r2SCAN gives Ag3PdF8 (R-3m) (remark: metallic, and in good metals electrons carry most of the heat) a bulk modulus divided by modulus of rigidity of 4.25, a longitudinal acoustic velocity of 3.97 km s⁻¹, a shear wave velocity of 1.68 km s⁻¹, a Debye-averaged speed of sound of 1.90 km s⁻¹, a Debye temperature of 236 K and a theoretical minimum κL of 0.71 W/m·K. r2SCAN+U predicts that Cu3MgCr4O12 (Im-3) (remark: metallic, and in good metals electrons carry most of the heat) has a bulk modulus divided by modulus of rigidity of 2.09, a longitudinal acoustic velocity of 8.25 km s⁻¹, a shear wave velocity of 4.46 km s⁻¹, a Debye-averaged speed of sound of 4.98 km s⁻¹, a Debye temperature of 704 K and a theoretical minimum κL of 2.2 W/m·K. r2SCAN gives TaH2 (tantalum dihydride) (Fm-3m) (remark: metallic, and in good metals electrons carry most of the heat) a bulk modulus divided by modulus of rigidity of 2.71, a longitudinal acoustic velocity of 4.86 km s⁻¹, a shear wave velocity of 2.41 km s⁻¹, a Debye-averaged speed of sound of 2.71 km s⁻¹, a Debye temperature of 409 K and a theoretical minimum κL of 1.4 W/m·K. r2SCAN predicts that Pd6SiAs2 (P-62m) (remark: metallic, and in good metals electrons carry most of the heat) has a bulk modulus divided by modulus of rigidity of 4.52, a longitudinal acoustic velocity of 4.62 km s⁻¹, a shear wave velocity of 1.91 km s⁻¹, a Debye-averaged speed of sound of 2.16 km s⁻¹, a Debye temperature of 261 K and a theoretical minimum κL of 0.77 W/m·K. r2SCAN predicts that La2RuPdC (P4/mmm) (remark: metallic, and in good metals electrons carry most of the heat) has a bulk modulus divided by modulus of rigidity of 3.15, a longitudinal acoustic velocity of 4.37 km s⁻¹, a shear wave velocity of 2.07 km s⁻¹, a Debye-averaged speed of sound of 2.33 km s⁻¹, a Debye temperature of 248 K and a theoretical minimum κL of 0.61 W/m·K. r2SCAN gives SrGe(BO3)2 (R-3) a bulk modulus divided by modulus of rigidity of 2.10, a longitudinal acoustic velocity of 7.12 km s⁻¹, a shear wave velocity of 3.84 km s⁻¹, a Debye-averaged speed of sound of 4.28 km s⁻¹, a Debye temperature of 577 K and a theoretical minimum κL of 1.7 W/m·K.